We ran DFT (r2SCAN) on SrCu2Ag (R3m) and found that its cell volume V (hexagonal axes, Z = 3) is 258.7 Å³ and its volume per atom is 21.56 Å³.
When the magnesium zinc sulfide MgZnS2 (R-3m, no. 166) is calculated with DFT (r2SCAN), the cell volume V (hexagonal axes) is 272.9 Å³, the number of formula units Z is 3 and the volume per atom is 22.74 Å³.
We ran DFT (r2SCAN) on the calcium gold germanide Ca3Au4Ge4 (Immm, no. 71) and found that its cell volume V (Z = 2) is 477.0 Å³.
When ordered PbS1.5Se0.25Te0.25 (R3m, no. 160) is calculated with DFT (r2SCAN), the cell volume V (hexagonal axes, 36 atoms) is 1086 Å³.
We ran EAM (force field) on L11 PtAg (R-3m) and found that its cell volume V (hexagonal axes, 6 atoms) is 91.87 Å³ and its volume per atom is 15.31 Å³.
When C2SiZr (P3m1, no. 156) is calculated with PET-MAD-S 1.6 (machine-learned potential), the cell volume V (Z = 2) is 107.0 Å³.
We ran r2SCAN+rVV10 on chalcopyrite As2SnZn and found that its cell volume V (16 atoms) is 399.7 Å³.
When the lithium titanium nitride LiTi4N4 (I4/m, no. 87) is calculated with DFT (r2SCAN), the cell volume V (Z = 2) is 189.4 Å³ and the volume per atom is 10.52 Å³.
When α-Cl2Hg3S2 (I213, no. 199) is calculated with r2SCAN+rVV10, the cell volume V (28 atoms) is 714.8 Å³.
We ran DFT (r2SCAN) on the calcium ruthenium phosphide CaRu2P2 (I4/mmm, no. 139) and found that its cell volume V is 161.6 Å³ and its number of formula units Z is 2.
We ran DFT (r2SCAN) on the scandium bismuth telluride Sc5Bi4Te (I4/mmm, no. 139) and found that its cell volume V is 537.3 Å³, its number of atoms in the cell is 20 and its volume per atom is 26.86 Å³.
When chalcopyrite AgGaS2 (I-42d, no. 122) is calculated with DFT-LDA, the cell volume V is 328.1 Å³ and the number of formula units Z is 4.
When the titanium chromium nitride Ti4CrN5 (R-3m, no. 166) is calculated with BEEF-vdW, the cell volume V (hexagonal axes) is 284.5 Å³ and the number of formula units Z is 3.
We ran SG4 on the calcium hafnium antimonide CaHfSb2 (Cm, no. 8) and found that its cell volume V is 217.9 Å³ and its number of atoms in the cell is 8.
When the magnesium ruthenium oxide MgRu2O5 (C2/c, no. 15) is calculated with DFT (r2SCAN), the cell volume V is 343.0 Å³ and the number of atoms in the cell is 32.
We ran r2SCAN+U+rVV10 on wolframite-type MnO4W and found that its cell volume V is 137.5 Å³ and its number of atoms in the cell is 12.